Within r2SCAN+U, the sodium nickel osmium oxide Na3Ni2OsO6 [C2/m, no. 12] is found to have a nickel 3d occupation number per atom of 8.2, a barycentre of the filled part of the Ni 3d band referenced to the valence band edge Ev of -3.08 eV, an osmium 5d occupation number per atom of 5.3, a barycentre of the filled part of the Os 5d band referenced to the valence band edge Ev of -4.14 eV, an oxygen 2p occupation number per atom of 5.1 and a barycentre of the filled part of the O 2p band referenced to the valence band edge Ev of -3.46 eV.

A gadolinium substitutional on silver (Gd_Ag) in AgGa2AsSe2 [I-4m2, no. 119] (optimal growth conditions for forming the defect) was studied in r2SCAN+rVV10 with HSE06 band edges (remark: further charges may be stable), where its formation energy at the VBM for charge state 0 equals 2.56 eV.

Hydrogen at an interstitial site (H_i) in wadsleyite (magnesium orthosilicate) [Imma, no. 74] (optimal growth conditions for forming the defect) was studied in r2SCAN with HSE06 band edges, where its formation energy at the VBM for charge state +1 equals -2.08 eV and its formation energy at the VBM for charge state -1 equals 7.15 eV.

KIn3P2Te2 [P-4m2, no. 115] was studied in PBEsol, where its theoretical Eg^dir equals 0.391 eV.